| crystal | space group | theory | result |
|---|---|---|---|
| Ba6AgIn2N | P21/c | r²SCAN | electrons per atom (filled shells, Ba 5p) 6.0; band centre from the Fermi level (filled shells, Ba 5p) -14.16 eV; electrons per atom (filled shells, Ag 4d) 9.9; band centre from the Fermi level (filled shells, Ag 4d) -5.25 eV; electrons per atom (filled shells, In 5s) 1.7; band centre from the Fermi level (filled shells, In 5s) -4.82 eV |
| Rb7Au4Br | Cm | r²SCAN | electrons per atom (filled shells, Rb 4p) 6.0; band centre from the Fermi level (filled shells, Rb 4p) -13.26 eV; electrons per atom (filled shells, Au 5d) 9.9; band centre from the Fermi level (filled shells, Au 5d) -4.18 eV; electrons per atom (filled shells, Br 4p) 5.8; band centre from the Fermi level (filled shells, Br 4p) -4.95 eV |
| Ni3Pt4Ga2 | C2/m, No. 12 | r²SCAN | electrons per atom (filled shells, Ga 4p) 2.4; band centre from the Fermi level (filled shells, Ga 4p) -4.73 eV |
| C28H26Mn2N4O10 | P-1 | r²SCAN+rVV10 | electrons per atom (filled shells, C 2p) 2.5; band centre from the valence band top (filled shells, C 2p) -6.18 eV; electrons per atom (filled shells, O 2p) 4.8; band centre from the valence band top (filled shells, O 2p) -4.69 eV |